Simulation summary

Sn$_{3}$Pd$_{2}$IrMg$_{3}$ (space group P$\bar{6}$2m) was studied in r2SCAN meta-GGA, where its field gradient Vzz (Mg) equals -1.27 ×10²¹ V/m², its field gradient's asymmetry (Mg) equals 0.60, its quadrupole coupling size (Mg) equals 6.13 MHz, its highest NQR line (Mg) equals 1.73 MHz and its field gradient Vzz (Sn) equals -13.9 ×10²¹ V/m².
Al$_{2}$AgSe$_{4}$ (space group P$\bar{4}$2m) was studied in DFT-LDA, where its bulk modulus equals 44 GPa.
Within r2SCAN meta-GGA, Hg$_{3}$NaRb$_{4}$F$_{12}$ (space group Im$\bar{3}$m) is found to have a formation energy of -2.27 eV/atom.
Within HSE06 hybrid DFT, a (100) slab of Ti$_{2}$Se (space group C2/m) (13.7 Å thick film) is found to have a work function of 4.23 eV.